First-principles data

crystal & symmetry & method & net magnetization [μB per atom] \\
\hline
Ce1 Zn2 & Imma, #74 & DFT-PBE & 0.3 \\
Cs4 O5 U1 & I4/m, #87 & DFT-PBEsol & 0.0 \\
Al1 Nb6 Te1 & P4/nmm, #129 & DFT-r2SCAN & 0.0 \\
Hg2 In2 Li1 & Immm, #71 & DFT-r2SCAN & 0.0 \\
In2 Pt1 Sr1 & Cmcm, #63 & DFT-r2SCAN & 0.0 \\
As2 Na1 Ni2 & I4/mmm, #139 & DFT-r2SCAN & 0.0 \\
Ni2 Sc1 Si2 Ti1 & Pmn2_1, #31 & DFT-r2SCAN & 0.0 \\
Mg1 Ni4 O5 & I4/m, #87 & DFT-r2SCAN & 0.0 \\
Y3CS2 & P-3m1 & DFT-PBEsol & 0.0 \\
I3 Rh1 Te6 & R-3c, #167 & r2SCAN+rVV10 & 0.0 \\
Au7 Ge2 K4 & R-3m, #166 & DFT-PBE & 0.0 \\
Au1 Ga2 Mg6 & P-62m, #189 & DFT-r2SCAN & 0.0 \\
As1 Pd1 Rh1 & P4/nmm, #129 & DFT-r2SCAN & 0.0 \\
Ag1 Cl1 Hg2 O2 & P6_222, #180 & r2SCAN+rVV10 & 0.0 \\
SrThTe2 & R-3m & r2SCAN+rVV10 & 0.0 \\
Se2Br2 (selenium(I) bromide) & Aea2, #41 & r2SCAN+rVV10 & 0.0 \\